Simulation summary

Calculations on ScCuMn2S4 in P4/mmm with PET-OMat-S (machine-learned potential) yield a cell volume (8 atoms) of 128.2 Å³.

With MEAM (force field), we obtain for intermetallic Ti2VNi3 in R-3m a unit cell volume (hexagonal axes) of 249.1 Å³ and a number of atoms in the cell of 18.

With DFT-r2SCAN, we obtain for ordered Sr0.5Ca0.5O in R-3m a volume of the conventional unit cell (hexagonal axes, 12 atoms) of 185.2 Å³.

Calculations on tantalum indium fluoride (TaInF3) in Pm-3m with DFT (LDA) (remark: doubtful: a missing or small moment may come from starting with too little spin, or none) yield a unit cell volume of 73.34 Å³, a number of formula units Z of 1 and a volume per atom of 14.67 Å³.

Calculations on strontium gold bismuth antimonide (Sr4Au4BiSb3) in P-43m with SG4 yield a cell volume (12 atoms) of 336.5 Å³ and a volume per atom of 28.05 Å³.

With DFT-PBE, we obtain for molybdenum aluminum nitride (Mo2AlN3) in R32 a conventional cell volume (hexagonal axes, 36 atoms) of 351.5 Å³.

With DFT-r2SCAN, we obtain for intermetallic DyHg7 in I4/mmm a cell volume V of 380.8 Å³ and a number of atoms in the cell of 16.

With r2SCAN+rVV10, we obtain for intermetallic RbK4Bi2 in R-3m a cell volume V (hexagonal axes) of 1857 Å³, a number of atoms in the cell of 42 and a volume per atom of 44.21 Å³.

With DFT-r2SCAN, we obtain for calcium chloride (CaCl2) in Fm-3m a volume of the conventional unit cell of 300.6 Å³ and a number of formula units Z of 4.

Calculations on holmium copper zinc oxide (HoCuZn2O4) in P-3m1 with DFT-HSE06 yield a conventional cell volume of 107.4 Å³ and a number of atoms in the cell of 8.

With DFT-PBEsol, we obtain for tetragonal YC2 in I4/mmm a conventional cell volume (6 atoms) of 80.77 Å³.

With DFT (LDA), we obtain for ordered Sn0.1Ge0.9 in R3m a conventional cell volume (hexagonal axes, 30 atoms) of 701.1 Å³.

With PET-OMat-S (machine-learned potential), we obtain for niobium vanadium nitride (Nb2VN3) in Pmn21 a unit cell volume of 124.1 Å³ and a number of formula units Z of 2.

Calculations on yttrium aluminum silicide (YAlSi) in P-6m2 with DFT-PBEsol yield a unit cell volume of 58.52 Å³, a number of formula units Z of 1 and a volume per atom of 19.51 Å³.

Calculations on Cr3Rh4Si in I4/mmm with DFT-r2SCAN yield a cell volume V (Z = 2) of 214.2 Å³.

Calculations on tungsten tantalum vanadium carbide (WTa2VC3) in R3m with PET-OMat-S (machine-learned potential) yield a conventional cell volume (hexagonal axes, Z = 3) of 242.2 Å³.

With DFT-HSE06, we obtain for lithium aluminum selenide (LiAlSe2) in I-42d a cell volume V (Z = 4) of 370.1 Å³.

Calculations on rubidium thallium iron fluoride (Rb2TlFeF6) in P21/c with r2SCAN+U yield a unit cell volume of 369.8 Å³ and a number of atoms in the cell of 20.

Calculations on indium gold telluride (InAuTe) in P63/mmc with optB88-vdW yield a volume of the conventional unit cell (6 atoms) of 178.5 Å³ and a volume per atom of 29.74 Å³.

Calculations on ordered SrAs2.5P0.5 in Cm with DFT (LDA) yield a unit-cell volume (16 atoms) of 369.4 Å³.

With DFT (LDA), we obtain for cesium cadmium oxide (Cs2CdO2) in I4/mmm a cell volume V of 253.4 Å³ and a number of formula units Z of 2.

Calculations on intermetallic Ca2AuBi in P4/mmm with r2SCAN+rVV10 yield a volume of the unit cell of 105.5 Å³ and a number of formula units Z of 1.

With DFT-r2SCAN, we obtain for intermetallic MnGa2Al6 in P-62m a volume of the conventional unit cell of 138.5 Å³ and a number of formula units Z of 1.

With DFT-HSE06, we obtain for strontium palladium lithium nitride (Sr2PdLiN) in P4/mmm a unit-cell volume (5 atoms) of 108.0 Å³.

Calculations on rhodium arsenide (Rh2As) in Fm-3m with DFT-r2SCAN yield a volume of the conventional unit cell of 184.3 Å³ and a number of formula units Z of 4.

Calculations on MnCuAl2 in P4/mmm with DFT (LDA) yield a volume of the unit cell (Z = 1) of 49.18 Å³ and a volume per atom of 12.29 Å³.

Calculations on CsZnUSe3 in Cmcm with r2SCAN+rVV10 yield a cell volume V of 748.8 Å³ and a number of formula units Z of 4.

Calculations on SbS2 in P-3m1 with DFT-PBEsol yield a cell volume of 69.15 Å³ and a number of atoms in the cell of 3.

Calculations on Pd3Pt2Cu4 in C2/m with DFT-r2SCAN yield a cell volume (18 atoms) of 244.3 Å³ and a volume per atom of 13.57 Å³.

With DFT-r2SCAN, we obtain for bcc Fe in Im-3m a cell volume V of 23.45 Å³ and a number of atoms in the cell of 2.

Calculations on Ga3AlN3As in R3m with PET-OMat-S (machine-learned potential) yield a conventional cell volume (hexagonal axes) of 338.0 Å³ and a number of atoms in the cell of 24.

Calculations on CuAgGe2N2O2 in Pm with DFT-PBEsol yield a unit cell volume of 111.2 Å³, a number of atoms in the cell of 8 and a volume per atom of 13.90 Å³.